DFT results

Q: What does r2SCAN+rVV10 give for monoclinic InSbSe4 (P2/m) (at 300 K)?
A: The median speed (heat carriers along the worst direction) is 1.1 km/s and the median lifetime (heat carriers along the worst direction) is 43 ps.

Q: What does r²SCAN give for trigonal MgGeTeO6 (P-31c) (at 300 K)?
A: The median speed (heat carriers along the best direction) is 3.1 km/s and the median lifetime (heat carriers along the best direction) is 10 ps.

Task: estimate the r²SCAN result for orthorhombic La2SnS5 (Pbam) (at 600 K).
Answer: median speed (heat carriers along the worst direction) 1.4 km/s and median lifetime (heat carriers along the worst direction) 2.6 ps

Q: What does r2SCAN+rVV10 give for orthorhombic Ba2ScGaS5 (Cmc2_1) (at 600 K)?
A: The median speed (heat carriers along the worst direction) is 1.7 km/s and the median lifetime (heat carriers along the worst direction) is 11 ps.